compound	space group	functional	remark	result
B2 TiRh	Pm-3m, cubic	DFT-r2SCAN	elastically unstable	elastic constant (C11) 144 GPa; elastic constant (C12) 234 GPa; elastic constant (C44) 58.7 GPa
monoclinic Sc6C2AsSe3	C2/m, monoclinic	DFT-r2SCAN	-	elastic constant (C46) -2.6 GPa
Hf2Zn3Ga3	Pmmm	DFT-r2SCAN	-	elastic constant (C44) 80.5 GPa; elastic constant (C55) 81.8 GPa; elastic constant (C66) 85.4 GPa
C5H6O4S3	C2/c	r2SCAN+rVV10	-	elastic constant (C11) 32.1 GPa; elastic constant (C12) 10.4 GPa; elastic constant (C13) 10.9 GPa; elastic constant (C22) 29.3 GPa; elastic constant (C23) 11.3 GPa; elastic constant (C33) 31.7 GPa
cubic WSi	P213, cubic	DFT-r2SCAN	-	elastic constant (C11) 438 GPa; elastic constant (C12) 154 GPa; elastic constant (C44) 143 GPa
orthorhombic Ba5P9	Fdd2, orthorhombic	r2SCAN+rVV10	-	elastic constant (C11) 86.1 GPa; elastic constant (C12) 28.3 GPa; elastic constant (C13) 31.5 GPa; elastic constant (C22) 69.8 GPa; elastic constant (C23) 24.3 GPa; elastic constant (C33) 71.0 GPa
rhombohedral SrMg2Pd2Sn2	R-3m, rhombohedral	DFT-r2SCAN	-	elastic constant (C11) 127 GPa; elastic constant (C12) 53.5 GPa; elastic constant (C13) 29.2 GPa; elastic constant (C33) 81.5 GPa; elastic constant (C44) 24.8 GPa; elastic constant (C14) 19.6 GPa
orthorhombic Mg6Pd5Cu	Immm, orthorhombic	DFT-r2SCAN	-	elastic constant (C11) 166 GPa; elastic constant (C12) 89.6 GPa; elastic constant (C13) 40.2 GPa; elastic constant (C22) 114 GPa; elastic constant (C23) 89.5 GPa; elastic constant (C33) 166 GPa
orthorhombic K3Au5Tl	Imma, orthorhombic	DFT-r2SCAN	-	elastic constant (C11) 69.1 GPa; elastic constant (C12) 22.4 GPa; elastic constant (C13) 34.4 GPa; elastic constant (C22) 66.7 GPa; elastic constant (C23) 38.3 GPa; elastic constant (C33) 60.9 GPa
triclinic Ca2AgIrO6	P1, triclinic	DFT-r2SCAN	-	elastic constant (C24) 21.5 GPa; elastic constant (C25) -4.9 GPa; elastic constant (C26) 0.4 GPa; elastic constant (C34) 23.4 GPa; elastic constant (C35) 7.3 GPa; elastic constant (C36) 0.7 GPa
tetragonal La2YInO	P4/mmm, tetragonal	r2SCAN+rVV10	-	elastic constant (C11) 139 GPa; elastic constant (C12) 26.3 GPa; elastic constant (C13) 54.4 GPa; elastic constant (C33) 137 GPa; elastic constant (C44) 50.0 GPa; elastic constant (C66) 24.3 GPa
rhombohedral Bi2InSe4	R-3m, rhombohedral	r2SCAN+rVV10	-	elastic constant (C11) 57.0 GPa; elastic constant (C12) 29.9 GPa; elastic constant (C13) 28.6 GPa; elastic constant (C33) 42.2 GPa; elastic constant (C44) 19.5 GPa; elastic constant (C14) 10.9 GPa